[DFT-r2SCAN] Sr4GaSi3 in Pmm2 (remark: metallic, and in good metals electrons carry most of the heat): κ_e (Wiedemann–Franz, 300 K) = 17 W m⁻¹ K⁻¹, B/G ratio = 1.31, longitudinal sound velocity v_L = 4.86 km/s, v_t = 2.99 km/s, mean sound speed = 3.30 km/s, characteristic Debye temperature Θ = 321 K, lower limit of lattice thermal conductivity = 0.65 W m⁻¹ K⁻¹